DFT results

Ti₂MnS₆ in P3̄m1, No. 164 by r²SCAN+rVV10 → field gradient Vzz (Mn) 0.39 ×10²¹ V/m², field gradient's asymmetry (Mn) 0.00, quadrupole coupling size (Mn) 3.14 MHz, highest NQR line (Mn) 0.943 MHz, field gradient Vzz (Ti) -1.85 ×10²¹ V/m², field gradient's asymmetry (Ti) 0.00
CoSi₃P₃ in P2₁, No. 4 by r²SCAN → largest Pockels coefficient 1.10 pm/V, largest n3r 69.8 pm/V, largest n3r over the permittivity along the field 3.53 pm/V
Au₂BaO₄ in I4₁/a, No. 88, temp. 600 K by r²SCAN → cubic forces at classical thermal displacements percent of harmonic 21, four phonon percent of heat carrying phonons scattering 10, tunnelling percent of conductivity 6
HgH₂SCl₂ in Cmc2₁, No. 36 by r²SCAN+rVV10 → hole mass (along a) 2.4 m_e, hole mass (along c) 3.6 m_e, hole mass (along b) 6.6 m_e
AgGaGeO4 in I-4 by r²SCAN → field gradient Vzz (Ge) 0.35 ×10²¹ V/m², field gradient's asymmetry (Ge) 0.00, quadrupole coupling size (Ge) 1.67 MHz, highest NQR line (Ge) 0.278 MHz, field gradient Vzz (O) 9.14 ×10²¹ V/m², field gradient's asymmetry (O) 0.78
Co₃CeB₂ in P6/mmm, No. 191 by r²SCAN → mean Bader basin volume (Ce) 16.7 Å³, mean Bader basin volume (Co) 10.8 Å³, mean Bader basin volume (B) 8.4 Å³
HfBaAsPO₈ in Cm, No. 8, ε_biax = +2.4% in the (100) plane by HSE06+BSE → binding energy of the lowest direct exciton 1.530 eV, energy of the lowest bright exciton 4.810 eV, refractive index at 589 nm with excitons 1.800
TaMnP in P21/m by r²SCAN → net spin moment (with spin-orbit coupling) 0.62 μB per formula unit